Computed values

| compound | space group | system | theory | remark | result |
|---|---|---|---|---|---|
| Al4Co5Si(110) slab | P4/mmm | Al4Co5Si termination above Al4Co5Si | r²SCAN | - | work function 4.97 eV |
| La2ScAg2 | P4/mbm | - | r²SCAN | - | ε1 at 633 nm -5.0; ε″(633 nm) 10 |
| P6Pd20Sr3 | Fm-3m | - | r²SCAN | - | absorption cross section per unit volume of a small sphere in water from 400 to 700 nm 22 μm²/μm³; absorption cross section per unit volume of a small sphere in water from 700 to 1350 nm 6.7 μm²/μm³ |
| Mg2LaHgP3 | P63/mmc | +1.2% uniaxial strain along [11-20] | GGA-PBEsol | doubtful: differences from other cells or methods may come from unequal k-meshes, smearings or other settings | lowest zone-center optical phonon frequency (negative if imaginary) 18.85 1/cm |
| Mg6AuIn3 | P21/m | - | r²SCAN | - | calculated electronic band gap 0.00 eV |
| amorphous Si0.63Ca0.37O0.815N0.543 | - | - | r²SCAN | a learned potential made the glass | static relative permittivity εr 9.677 |
| Rh6ScW | P4/mmm | - | r²SCAN | - | plasma energy 5.37 eV; vF,rms 5.29 ×10⁵ m/s; resistivity–mean free path product (ρλ) 9.70 ×10⁻¹⁶ Ω m²; min. plasma freq. 5.11 eV; max. plasma freq. 5.50 eV; ρλ product along the best axis 9.37 ×10⁻¹⁶ Ω m² |
| AgF6KSi | P312 | - | HSE | - | calculated electronic band gap 5.37 eV |
| BaMgO6SrTe | F-43m | - | r²SCAN | - | largest component of the Pockels tensor 1.09 pm/V; max. electro-optic FOM (n³r) 7.47 pm/V; highest n³r normalized by the relative permittivity in the field direction 0.44 pm/V; refractive index n 1.898 |
| Sb2Se7Si | P2_1 | - | r²SCAN | - | enthalpy of formation -0.29 eV per atom |
| pyrochlore Dy2O7Ru2 | - | 300 K | r²SCAN | - | phonon thermal conductivity 4.7 W m⁻¹ K⁻¹; isotopically pure lattice thermal conductivity 4.7 W m⁻¹ K⁻¹; lattice thermal conductivity κL for 100 nm grains 2.7 W m⁻¹ K⁻¹; lattice heat diffusivity 1.7 mm²/s; constant-volume volumetric heat capacity ρc_v 2.71 MJ/(m³ K); heat-capacity-weighted relative anharmonic linewidth (% of phonon frequency) 2.9 |
| Al3Co3Li3NbV2 | Imm2 | - | r²SCAN | doubtful | electron effective mass m* 0.47 m_e |
| GeMgN2 | Cm | antisite magnesium on the germanium sublattice (Mg_Ge), Wyckoff 2a, (x, y, z) = (0.75, 0, 0.27), μi fixed by the compound's decomposition products | r²SCAN with HSE06 band edges | further charges may be stable | formation energy ΔEf with the Fermi level at the center of the bandgap 1.92 eV |
| RbHoS2 | R-3m | - | r²SCAN and r²SCAN+rVV10 | - | ε_inf 4.50; lattice contribution to the static dielectric constant 6.40; refractive index n 2.12; double refraction 0.212; sub-bandgap reflectance 0.129; electronic part of the polarisability (αel) 13.7 Å³ per formula unit |
| PtSi–O-terminated diamond(001) interface | - | - | r²SCAN with HSE06 band edges | this method failed its lab check | Schottky barrier to the conduction band 2.96 eV; Schottky barrier to the valence band 2.34 eV |
| IrS2 | Pnma | missing sulfur atom (V_S), 4c site (0.49, 0.25, 0.72), most favorable growth conditions for this defect | r²SCAN with HSE06 band edges | further charges may be stable | defect formation energy ΔHD,q (q = +2, EF = EV) 2.10 eV; defect formation energy ΔHD,q (q = 0, EF = EV) 1.76 eV; defect formation energy ΔHD,q (q = -1, EF = EV) 2.92 eV; defect formation energy ΔHD,q (q = -2, EF = EV) 4.14 eV |